TlSrF₅ in C2/c, No. 15 by r2SCAN shifted to the HSE06 gap -> refractive index at long wavelengths 1.63, electronic permittivity 2.66, refractive index at 589 nm 1.65, birefringence at long wavelengths 0.037, birefringence at 589 nm 0.038, Abbe number 46
Sc₅IrGa₄ in P4/mmm, No. 123 by DFT (r2SCAN) -> absorption of a small sphere in water (400 to 700 nm) 14 μm²/μm³, absorption of a small sphere in water (700 to 1350 nm) 3.4 μm²/μm³
Ba₃Ta₂S₇ in Cmmm, No. 65 by r2SCAN+rVV10 -> electrons per atom (filled shells, Ba 5p) 6.0, band centre from the Fermi level (filled shells, Ba 5p) -13.96 eV, electrons per atom (filled shells, Ta 5d) 3.9, electrons per atom (filled shells, S 3p) 4.9, band centre from the Fermi level (filled shells, S 3p) -3.86 eV
Ag₄Al₃ in Immm, No. 71 by DFT (r2SCAN) -> lowest optical phonon at the zone centre (negative if imaginary) 54.90 cm⁻¹
Ni₃Se₂ (10-11)/SnO₂ (100) junction, fit 2 by r2SCAN+rVV10 (remark: this method failed a lab check: work of separation) -> work of separation 0.622 J/m²
Al₃₅N₃₆H₃ in P3m1, No. 156 by hybrid DFT (HSE06) -> theoretical band gap 5.12 eV
C₂₅H₂₄AgN₈O₃P in P1, No. 1 by r2SCAN+rVV10 -> elastic constant (C45) -0.4 GPa, elastic constant (C46) 1.1 GPa, elastic constant (C56) 0.0 GPa
NiCoSe₄ in C2/m, No. 12 by r2SCAN+rVV10 -> shear modulus 26.6 GPa, Young's modulus 70.1 GPa, Poisson ratio 0.32, density 6.71 g/cm³, hydrostatic bulk modulus 53.9 GPa, universal anisotropy index 1.9
ThP (100)/bcc W (110) junction by r2SCAN+rVV10 -> work of separation 2.95 J/m², shortest distance across 2.52 Å, contact potential -2.11 eV
La3Cu3Sb4 in I-43d by DFT (r2SCAN) -> elastic constant (C11) 141 GPa, elastic constant (C12) 40.3 GPa, elastic constant (C44) 48.2 GPa
ScNb3(PO4)6 in R3, at 300 K by DFT (r2SCAN) -> frequency below which heat is carried in 100 nm grains (50%) 80 cm-1
Nd₃AgSiS₇ in P6₃, No. 173 by DFT (r2SCAN) -> mean on site force constant (Ag) 108 N/m, mean on site force constant (Nd) 111 N/m, mean on site force constant (Si) 304 N/m, mean on site force constant (S) 130 N/m
Zn₂InGaO₅ in P6₃/mmc, No. 194 by r2SCAN, harmonic -> top of the phonon spectrum by r2SCAN 667 cm⁻¹, lowest phonon among the waves that double the cell (negative if imaginary) by r2SCAN 21 cm⁻¹, ratio of the lowest phonon gap's upper edge to its lower (1 if there is no gap) by r2SCAN 1, root-mean-square displacement of In along one axis at 0 K by r2SCAN 0.033 Å, mean frequency of In's vibrations by r2SCAN 174 cm⁻¹, mean force constant of In by r2SCAN 264 N/m
ZnGa₂S₄ in P-42m, No. 111, native Ga interstitial by r2SCAN with HSE06 band edges -> unpaired electrons (charge +3) 0.00, unpaired electrons (charge +1) 0.00, unpaired electrons (charge 0) 1, unpaired electrons (charge -1) 0.00
Hf3Zr2In2 in C2/m by DFT (r2SCAN) -> quadrupole coupling size (In) 115 MHz, highest NQR line (In) 18.2 MHz
TlSbB₂O₆ in Cc, No. 9 by DFT (r2SCAN) -> mean Bader charge (Tl) 0.84 e, mean Bader charge (Sb) 3.20 e, mean Bader charge (B) 2.42 e, mean Bader charge (O) -1.48 e
La₂Ni₂O₅ in C2/c, No. 15, neutral Ni monovacancy, site 4a at 0 0 0, Ni-rich by r2SCAN+U -> change of net moment 2 μB
CdZnSi₂As₄ in I-4, No. 82 by DFT (r2SCAN) -> net moment 0.00 μB/atom
melt-quenched amorphous HfO₂-SiO₂-Nb₂O₅ (molar ratio 52.6:42.1:5.3) by r2SCAN+rVV10 (remark: a learned potential made the glass; this method failed its lab check; its conductivities tend to be low) -> Allen-Feldman thermal conductivity (100 K) 0.346 W/(m K), Allen-Feldman thermal conductivity (150 K) 0.465 W/(m K), Allen-Feldman thermal conductivity (200 K) 0.552 W/(m K), Allen-Feldman thermal conductivity (250 K) 0.616 W/(m K), Allen-Feldman thermal conductivity (400 K) 0.730 W/(m K), Allen-Feldman thermal conductivity (500 K) 0.770 W/(m K)
ZrMn₂Si₂ in I4/mmm, No. 139 by DFT (r2SCAN) -> log moment slope with log volume 1.44, hydrostatic bulk modulus 155 GPa
In6MoO12 in R-3, holes by HSE06+SOC (remark: The holes are so heavy that they may hop rather than move in bands, which the calculation assumes) -> highest power factor over relaxation time (300 K) 13 ×10¹⁰ W/(m K² s), highest power factor over relaxation time (600 K) 17 ×10¹⁰ W/(m K² s), highest power factor over relaxation time (900 K) 19 ×10¹⁰ W/(m K² s)
BaCa₃Ni in Pmn2₁, No. 31 by r2SCAN+rVV10 -> absorption of a small sphere in water (400 to 700 nm) 44 μm²/μm³, absorption of a small sphere in water (700 to 1350 nm) 7.2 μm²/μm³
C3H9F6N3O2V2 in P2221 by r2SCAN+U+rVV10 -> gap slope with pressure -5.6 meV/GPa, theoretical gap slope with log volume 0.12 eV, theoretical least direct gap slope with log volume 0.11 eV, log moment slope with log volume 0.02, hydrostatic bulk modulus 21.1 GPa
SnGe₄ in I4₁/a, No. 88, In dopant on a Sn site, 1 in 6 by DFT (r2SCAN) -> density of states within about 0.4 eV of the Fermi level 0.148 states/eV per atom